Calculated properties

Ti4SiC3 [R-3m]
functional: r2SCAN meta-GGA
density: 4.60 g/cm³
energy above competing phases: -1 meV/atom
cohesive energy: 6.72 eV/atom
states at Fermi level: 0.28 per eV per atom
measured: Ti4SiC3 (P63/mmc): density = 4.59 g/cm³ (theoretical density from lattice parameters)

Sc4TiVNi6 [C2/m], at 5 GPa
functional: PET-OMAD-S (machine-learned potential)
remark: without LO-TO splitting
highest zone-center phonon frequency: 298 cm⁻¹

1T-niobium(IV) sulfide, -1.5% [0001] uniaxial strain
functional: mBEEF
density of states within about 0.2 eV of the Fermi level: 0.608 states/eV per atom
mean Fermi velocity: 4.476 10⁵ m/s

Al5P3BiSb [R3m], [1-100], [0001] shear strain component = +1.8%
functional: HISS
energy relative to the unstrained cell: 0.876 meV/atom
shear stress: 0.646 GPa

alpha-PbO [P4/nmm]
functional: rev-vdW-DF2
elastic constant C11: 64.92 GPa
elastic constant C12: 64.94 GPa
elastic constant C13: 15.48 GPa
elastic constant C33: 19.16 GPa
elastic constant C44: 16.73 GPa

AcFe2PaO8 [I-4m2]
functional: r2SCAN+U
volume: 14.7 Å³ per atom

cubic trisodium antimonide [Fm-3m]
functional: r2SCAN+rVV10
highest phonon frequency: 212 cm-1
highest longitudinal phonon frequency at gamma: 180 cm-1
mean phonon frequency: 122 cm-1
Debye temperature of the mean phonon frequency: 234 K
widest phonon gap: 0 cm-1
zero point energy: 22.7 meV/atom

Zn15GeS16 [I-43m]
functional: r2SCAN meta-GGA
density: 4.06 g/cm³
energy above competing phases: 44 meV/atom
cohesive energy: 3.18 eV/atom